formula	functional	work of separation [J/m²]	shortest distance across [Å]	interface dipole [eV]
fluorite CaF$_{2}$(111)/tetragonal AgAlS$_{2}$(101)	r2SCAN+rVV10	0.836	1.74	-1.95
cubic NaBr(100)/α-Li$_{3}$N(10$\bar{1}$0)	r2SCAN+rVV10	0.235	2.64	0.255